Q: What does r2SCAN meta-GGA give for Ga3AlP4 in P-43m, No. 215?
A: The density ρ is 3.67 g cm⁻³, the signed distance to the hull of all other phases (positive above) is 3 meV per atom and the E_coh per atom is 3.78 eV per atom.